DFT results

We ran DFT-PBEsol on Al3VO7 [R3m] (at the lattice parameters of Ga3VO7) and found that its direction-averaged hole mass mh (harmonic mean) is 2.229 m_e.
We ran DFT-r2SCAN on LiSrGe2 [Pnma] and found that its second-order elastic constant C11 is 106 GPa, its second-order elastic constant C12 is 27.2 GPa, its second-order elastic constant C13 is 17.0 GPa, its second-order elastic constant C22 is 79.8 GPa, its second-order elastic constant C23 is 10.9 GPa and its second-order elastic constant C33 is 92.9 GPa.
When CoNiW2Sb4 [P-3m1] is calculated with DFT-r2SCAN (remark: without LO-TO splitting), the highest Γ-point phonon frequency is 240 cm^-1.
We ran DFT-r2SCAN on Bi6AmO12 [R-3] and found that its cell volume per atom is 16.0 Å³/atom.
When KCeF4 [Pnma] is calculated with r²SCAN+U shifted to the HSE06 gap, the refractive index along the a axis at 589 nm is 1.50, the n (E ∥ b, λ = 589 nm) is 1.51 and the RI at 589 nm (along c) is 1.50.
We ran GAM on NbGa [I41/amd] (remark: doubtful: it includes the strain energy of another functional's geometry) and found that its formation energy is -0.42 eV per atom.
We ran r²SCAN+rVV10 on Rh(001) on WO3(010) (monoclinic tungsten trioxide structure) (remark: this method failed a lab check: a work of adhesion's change between two substrates) and found that its work of separation W_sep is 0.97 J/m², its work of adhesion Wad (at most 2γ_metal) is 0.97 J/m² and its Young–Dupré contact angle is 133 degrees.
When a 2D sheet of GeSSe [P21/c] (number of layers: 1) is calculated with PET-OMat-S+D3(BJ) (machine-learned potential), the cleavage energy is 0.29 J/m².